{"compound": "Co₂Au₂O₅", "space_group": "Cm", "method": "r²SCAN+U", "maximum local magnetic moment [μ_B]": 0.35, "magnetisation μ_0M [T]": 0.00, "abs((N_↑ − N_↓)/(N_↑ + N_↓)) at E_F [%]": 0.00, "min(E_non-FM) − E_FM [meV per magnetic atom]": -11}
{"compound": "Ba₂Ca₂PBiO", "space_group": "I4mm", "system": "neutral V_Ba center (14-fold site), 35-atom cell", "method": "r²SCAN", "average displacement of first-nearest-neighbor atoms away from the defect site [Å]": 0.311, "displacement d_max of the most displaced host atom [Å]": 0.370}
{"compound": "RbPtPaS₃", "space_group": "Cmcm", "method": "r²SCAN+rVV10", "electron DOS effective mass [m_0]": 15, "effective density of states in the conduction band at 300 K [cm⁻³]": 1.4e+21, "energy separation between the two lowest conduction bands [eV]": 0.00, "hole effective mass m_p* [m_0]": 1.5, "hole DOS mass m_dh [m_0]": 2.9, "valence-band effective DOS at 300 K [cm⁻³]": 1.2e+20}
{"compound": "Sr2CdUO6", "space_group": "P21/c", "method": "r²SCAN shifted to the HSE06 gap", "long-wavelength index of refraction": 1.98, "clamped-ion dielectric permittivity ε(∞)": 3.92, "refractive index at 589 nm": 2.02, "static electronic birefringence": 0.018, "birefringence at a wavelength of 589 nm": 0.019, "Abbe number V_d": 32}
{"compound": "NdMn₁₂", "space_group": "I4̄m2", "method": "r²SCAN", "remark": "4f moments left out", "volume scaling exponent of the magnetic moment": 0.67, "incompressibility K [GPa]": 64.5}
{"compound": "a-Si₀.₅₄Mg₀.₄₆OxNy (N/(N+O) = 0.38)", "method": "r²SCAN+rVV10", "remark": "a learned potential made the glass", "harmonic heat capacity at 500 K [J/(g K)]": 1.01, "harmonic heat capacity at 600 K [J/(g K)]": 1.07}
{"compound": "zinc-blende AgI", "method": "r²SCAN0", "ΔH_f [eV/atom]": -0.5, "experiment": "formation enthalpy -14.91 kcal/mol, or -0.3233 eV/atom (zinc blende (γ))"}
{"compound": "ZnTa2N4", "space_group": "Fd-3m", "method": "HSE06 + spin-orbit coupling", "intrinsic charge-carrier density (n_i, 600 K) [cm⁻³]": 9.2e+14, "intrinsic charge-carrier density (n_i, 900 K) [cm⁻³]": 7.2e+16}
{"compound": "Ga₀.₃₅Sc₀.₆₅TaO₄", "space_group": "P2/c", "system": "disordered solid solution", "method": "r²SCAN", "ΔH_f [eV/atom]": -3.2}
{"compound": "Na₃Cr₃GeSe₈", "space_group": "R3̄m", "method": "r²SCAN shifted to the HSE06 gap", "long-wavelength index of refraction": 2.98, "clamped-ion dielectric permittivity ε(∞)": 8.88, "refractive index at 589 nm": 3.68, "static electronic birefringence": 0.537, "birefringence at a wavelength of 589 nm": 1.043, "direct absorption edge (α = 1 μm⁻¹) [eV]": 0.71}
{"compound": "Al₄NAs₂P", "space_group": "R3m", "method": "LDA", "wavenumber of the lowest-lying optical phonon at the Brillouin zone centre (negative if imaginary) [cm⁻¹]": 61.81}
{"compound": "Ag₂NiPdO₄", "space_group": "P2/m", "method": "r²SCAN+U", "Ag 4d partial density of states at the Fermi level per eV per Ag atom": 0.011, "Ni 3d partial density of states at the Fermi level per eV per Ni atom": 0.011, "Pd 4d partial density of states at the Fermi level per eV per Pd atom": 0.041, "O 2p partial density of states at the Fermi level per eV per O atom": 0.018}